* In5AlP2As4 (Cm, No. 8): GGA-PBE volume of the unit cell 658.0 Å³, number of atoms in the cell 24
* Sr2Pt3Si5 (Ibam, No. 72): r²SCAN cell volume (Z = 4) 724.8 Å³
* Ba2AlBi2 (Ibam, No. 72): r²SCAN+rVV10 conventional cell volume 762.8 Å³, number of atoms in the cell 20, volume per atom 38.14 Å³
* ordered InP0.75As0.25 (Amm2, No. 38): PBE+D3(BJ) cell volume V (16 atoms) 424.3 Å³
* Ca2IrPdZn (Cm): r²SCAN unit cell volume 205.8 Å³, number of formula units Z 2, volume per atom 20.58 Å³
* Sc2S (P-3m1, No. 164): vdW-DF-cx cell volume V (3 atoms) 60.69 Å³
* Ta3Ir2NiZnAl2 (Amm2, No. 38): r²SCAN+SOC volume of the conventional unit cell 270.3 Å³, number of formula units Z 2
* pyrite-type palladium diselenide: GGA-PBE unit cell volume 246.5 Å³, number of formula units Z 4
* SnZn5S6 (P3m1, No. 156): GGA-PBEsol unit cell volume 250.2 Å³, number of formula units Z 1, volume per atom 20.85 Å³
* SrAg2GaSi (I4mm, No. 107): HSE cell volume (10 atoms) 212.9 Å³
* aluminum nitride (AlN): GGA-PBE unit cell volume (4 atoms) 42.56 Å³
* t-hafnia: SCAN conventional cell volume 65.23 Å³, number of atoms in the cell 6
* RuPd3Co2Si3 (Amm2, No. 38): GGA-PBEsol unit cell volume (Z = 2) 229.5 Å³
* Y3Pt4 (R-3, No. 148): r²SCAN volume of the conventional unit cell (hexagonal axes) 861.0 Å³, number of atoms in the cell 42
* TaNbCN (C2/m, No. 12): r²SCAN cell volume 176.9 Å³, number of atoms in the cell 16
* Ca2Y2SiS3 (Pmmn): r²SCAN unit cell volume 382.9 Å³, number of atoms in the cell 16
* awaruite (FeNi3): GGA-PBE conventional cell volume (4 atoms) 44.61 Å³
* Tl3LaPu2S6 (C2/m, No. 12): r²SCAN+rVV10 unit cell volume 661.4 Å³, number of atoms in the cell 24
* Ga4SnSb2Te (Fmm2): HSE conventional cell volume 2835 Å³, number of atoms in the cell 96
* WRuRhPt (Pmmm, No. 47): GGA-PBEsol unit cell volume (Z = 1) 56.87 Å³, volume per atom 14.22 Å³
* Ta2W2Mo (I4mm): TM unit cell volume (10 atoms) 164.8 Å³
* LuScAl2O6 (I-42m, No. 121): RPBE cell volume V 200.8 Å³, number of atoms in the cell 20, volume per atom 10.04 Å³
* Sc4SbBi3 (P2/c): r²SCAN+SOC unit-cell volume 425.6 Å³, number of formula units Z 2
* Cu2In2SnSb (R3m): r²SCAN+rVV10 unit-cell volume (hexagonal axes, 18 atoms) 385.2 Å³, volume per atom 21.40 Å³
* PtGeSi (P4/nmm): GGA-PBEsol cell volume 101.7 Å³, number of formula units Z 2
* CuIn5S8 (P-42m, No. 111): r²SCAN unit cell volume (14 atoms) 349.0 Å³
* Mg2CdO3 (Immm, No. 71): SevenNet-0 (machine-learned potential) unit-cell volume 132.9 Å³, number of formula units Z 2, volume per atom 11.08 Å³
* CuAl2Se4 (I-42m, No. 121): PET-OMAD-S (machine-learned potential) cell volume V (Z = 2) 315.0 Å³
* C9H19AlN2 (Pmmn, No. 59): r²SCAN+rVV10 unit cell volume (62 atoms) 518.9 Å³
* CoNiRu2Cu3 (Imm2, No. 44): r²SCAN volume of the conventional unit cell (14 atoms) 168.4 Å³, volume per atom 12.03 Å³
* Cs3HgSn4 (Pmmn, No. 59): r²SCAN unit cell volume (16 atoms) 710.7 Å³
* Mg2Pd5Au (Pbam): r²SCAN unit-cell volume 248.3 Å³, number of atoms in the cell 16